Computed values

rhombohedral MnO7V2 (R-3); r2SCAN; site magnetic moment (max.): 2.43 μB; saturation magnetic polarisation Js: 0.00 T; energy of the lowest non-ferromagnetic order relative to the ferromagnetic state: -1 meV per magnetic atom
rhombohedral FGaMn2Na2O4 (R-3m); r2SCAN+U; site magnetic moment (max.): 3.90 μB; saturation magnetic polarisation Js: 0.00 T; energy of the lowest non-ferromagnetic order relative to the ferromagnetic state: -195.8 meV per magnetic atom
trigonal As2CrO6V (P-31c); r2SCAN+rVV10 (remark: the magnetic order is undecided); site magnetic moment (max.): 2.29 μB; saturation magnetic polarisation Js: 0.09 T; energy of the lowest non-ferromagnetic order relative to the ferromagnetic state: -165 meV per magnetic atom
CuZn2(AsO4)2 (P-1); PBE; site magnetic moment (max.): 0.61 μB; saturation magnetic polarisation Js: 0.00 T; energy of the lowest non-ferromagnetic order relative to the ferromagnetic state: -3 meV per magnetic atom
hexagonal B4Ir6LuSc (P6/mmm); r2SCAN; site magnetic moment (max.): 0.28 μB; saturation magnetic polarisation Js: 0.00 T; magnitude of the spin polarisation of the Fermi-level density of states: 0.0 %; energy of the lowest non-ferromagnetic order relative to the ferromagnetic state: -2 meV per magnetic atom
tetragonal Ca2O4V (I4_1/amd); r2SCAN+U (remark: the magnetic order is undecided); site magnetic moment (max.): 0.76 μB; saturation magnetic polarisation Js: 0.13 T; energy of the lowest non-ferromagnetic order relative to the ferromagnetic state: 0.0 meV per magnetic atom
pyrochlore In2Mn2O7; r2SCAN+U; site magnetic moment (max.): 2.68 μB; saturation magnetic polarisation Js: 0.61 T
trigonal CaNYb (P3m1); r2SCAN+rVV10 (remark: the magnetic order is undecided); site magnetic moment (max.): 0.38 μB; saturation magnetic polarisation Js: 0.00 T; magnitude of the spin polarisation of the Fermi-level density of states: 0.0 %; energy of the lowest non-ferromagnetic order relative to the ferromagnetic state: 0.0 meV per magnetic atom
trigonal BeIY (P-3m1); PBE; site magnetic moment (max.): 0.05 μB; saturation magnetic polarisation Js: 0.03 T; magnitude of the spin polarisation of the Fermi-level density of states: 25 %; energy of the lowest non-ferromagnetic order relative to the ferromagnetic state: 3 meV per magnetic atom
cubic F12Mn4Rb3 (Im-3m); r2SCAN; site magnetic moment (max.): 4.06 μB; saturation magnetic polarisation Js: 0.78 T; magnitude of the spin polarisation of the Fermi-level density of states: 100 %; energy of the lowest non-ferromagnetic order relative to the ferromagnetic state: 12 meV per magnetic atom
MgNiCrO4 (Imma); r2SCAN; site magnetic moment (max.): 2.17 μB; saturation magnetic polarisation Js: 0.66 T; magnitude of the spin polarisation of the Fermi-level density of states: 100 %; energy of the lowest non-ferromagnetic order relative to the ferromagnetic state: 11.7 meV per magnetic atom
monoclinic BaMnO2 (C2/c); r2SCAN+U; site magnetic moment (max.): 3.64 μB; saturation magnetic polarisation Js: 0.00 T; energy of the lowest non-ferromagnetic order relative to the ferromagnetic state: -123 meV per magnetic atom
BaRu2O7 (C2); r2SCAN; site magnetic moment (max.): 0.60 μB; saturation magnetic polarisation Js: 0.00 T; energy of the lowest non-ferromagnetic order relative to the ferromagnetic state: -18.2 meV per magnetic atom
trigonal BaCl2S6V3 (P321); r2SCAN+rVV10 (remark: the magnetic order is undecided); site magnetic moment (max.): 0.93 μB; saturation magnetic polarisation Js: 0.14 T; energy of the lowest non-ferromagnetic order relative to the ferromagnetic state: 0.0 meV per magnetic atom
orthorhombic nickel sesquioxide (Fddd); r2SCAN+U; site magnetic moment (max.): 1.63 μB; saturation magnetic polarisation Js: 0.00 T; energy of the lowest non-ferromagnetic order relative to the ferromagnetic state: -11 meV per magnetic atom
CdRu2O4 (I41/amd); r2SCAN; site magnetic moment (max.): 0.69 μB; saturation magnetic polarisation Js: 0.28 T; magnitude of the spin polarisation of the Fermi-level density of states: 100 %; energy of the lowest non-ferromagnetic order relative to the ferromagnetic state: 19 meV per magnetic atom
hexagonal manganese monoxide (P-6m2); r2SCAN+U; site magnetic moment (max.): 4.25 μB; saturation magnetic polarisation Js: 0.00 T; vs experimental value: MnO (Fm-3m): ordered moment = 5 μB (for Mn, neutron diffraction)
trigonal F6VZr (P-31m); r2SCAN+U; site magnetic moment (max.): 2.29 μB; saturation magnetic polarisation Js: 0.00 T; energy of the lowest non-ferromagnetic order relative to the ferromagnetic state: -1.2 meV per magnetic atom
PaPt3 (Pm-3m); r2SCAN; site magnetic moment (max.): 0.73 μB; saturation magnetic polarisation Js: 0.16 T; magnitude of the spin polarisation of the Fermi-level density of states: 85 %; energy of the lowest non-ferromagnetic order relative to the ferromagnetic state: 11 meV per magnetic atom
orthorhombic manganese chloride (Pbcn); r2SCAN+U+rVV10; site magnetic moment (max.): 4.47 μB; saturation magnetic polarisation Js: 0.00 T; energy of the lowest non-ferromagnetic order relative to the ferromagnetic state: -34 meV per magnetic atom
monoclinic AlF5Mn (C2/c); r2SCAN+U; site magnetic moment (max.): 4.20 μB; saturation magnetic polarisation Js: 0.00 T; energy of the lowest non-ferromagnetic order relative to the ferromagnetic state: -2 meV per magnetic atom; vs experimental value: AlF5Mn (phase not stated): ordered moment = 4.05 μB (for Mn, 1.2 K)
monoclinic Co2FeP2 (C2/m); PBE; site magnetic moment (max.): 1.91 μB; saturation magnetic polarisation Js: 0.00 T; magnitude of the spin polarisation of the Fermi-level density of states: 0.0 %; energy of the lowest non-ferromagnetic order relative to the ferromagnetic state: -99 meV per magnetic atom
tetragonal Cr2EuSi2 (I4/mmm); r2SCAN; site magnetic moment (max.): 6.64 μB; magnitude of the spin polarisation of the Fermi-level density of states: 51 %; energy of the lowest non-ferromagnetic order relative to the ferromagnetic state: -133 meV per magnetic atom
orthorhombic Co2O4Tc (Imma); r2SCAN+U; site magnetic moment (max.): 2.61 μB; saturation magnetic polarisation Js: 0.45 T; energy of the lowest non-ferromagnetic order relative to the ferromagnetic state: -75 meV per magnetic atom